brannerite-type ZnV2O6 / DFT (r2SCAN) / volumetric mass density 4.39 g cm⁻³ / energy relative to the most stable decomposition products 0 meV/atom / E_coh 5.40 eV per atom; vs experiment: ZnV2O6 (C2): density = 4.35 g/cm³